DFT results

Calculations on FePb4 in P4/mcc with DFT-r2SCAN (remark: another spin order may be lower) yield a magnetic moment of 2.49 μB/formula unit.
With DFT-HSE06, we obtain for Mn3Se4 in P63/m (remark: another spin order may be lower) a magnetic moment of 12.67 μB/formula unit.
With DFT-r2SCAN, we obtain for Pb2ZnWO6 in R3, #146 a magnetic moment of 0.00 μB/formula unit.
With r2SCAN+rVV10, we obtain for BaTlGeH in P3m1, #156 a magnetic moment of 0.00 μB/formula unit.
With r2SCAN+rVV10, we obtain for MgTeS3 in R3c, #161 a magnetic moment of 0.00 μB/formula unit.
With DFT-r2SCAN, we obtain for HfGe2O6 in P-31m, #162 a magnetic moment of 0.00 μB/formula unit.
With DFT-r2SCAN, we obtain for ErMoO4 in P4/nmm, #129 (remark: 4f moments left out) a magnetic moment of 0.00 μB/formula unit.
Calculations on ZnFe2CrO6 in R3, #146 with TM yield a magnetic moment of 4.0 μB/formula unit.
Calculations on ScIrAl5 in P4/mmm with DFT-r2SCAN yield a magnetic moment of 0.00 μB/formula unit.
Calculations on CaRuInGe2 in P4_2/mmc, #131 with DFT-r2SCAN yield a magnetic moment of 0.00 μB/formula unit.
Calculations on Zr2CoSi2 in C2/m with DFT-r2SCAN yield a magnetic moment of 0.00 μB/formula unit.
With DFT-HSE06, we obtain for perovskite RbMnF3 in Pm-3m, #221 (remark: not the ground state) a magnetic moment of 5.0 μB/formula unit.
With revTPSS, we obtain for Ba2YCu3O7 in Pmmm, #47 a magnetic moment of 0.00 μB/formula unit.
With DFT-HSE06, we obtain for KLi2Sb in Pmmn a magnetic moment of 0.00 μB/formula unit.
Calculations on CaTmNiGe3 in Cmmm, #65 with DFT-r2SCAN (remark: 4f moments left out) yield a magnetic moment of 0.00 μB/formula unit.
With DFT-r2SCAN, we obtain for Cu2Al2HTe4 in P1, #1 (remark: the magnetic order is undecided) a magnetic moment of 0.00 μB/formula unit.
Calculations on ScNiGe in Pnma, #62 with r2SCAN+rVV10 yield a magnetic moment of 0.00 μB/formula unit.
With DFT-r2SCAN, we obtain for PrTi2Al20 in Fd-3m (remark: 4f moments left out) a magnetic moment of 0.00 μB/formula unit.
Calculations on Ag2CuSiO4 in I-4, #82 with DFT-PBEsol (remark: another spin order may be lower) yield a magnetic moment of 0.99 μB/formula unit.
Calculations on YZrNi2 in P2_1/m, #11 with DFT-r2SCAN yield a magnetic moment of 0.00 μB/formula unit.
Calculations on VFe5O8 in C2/m with DFT-r2SCAN (remark: another spin order may be lower) yield a magnetic moment of 4.55 μB/formula unit.
With DFT-r2SCAN, we obtain for Sc3AlN2 in P6_3/mmc, #194 a magnetic moment of 0.00 μB/formula unit.
Calculations on CoNiB in Ima2, #46 with DFT-PBE (remark: other calculations of this phase find no net moment) yield a magnetic moment of 0.53 μB/formula unit.
Calculations on GdH2Cl in R-3m, #166 with r2SCAN+rVV10 yield a magnetic moment of 0.00 μB/formula unit.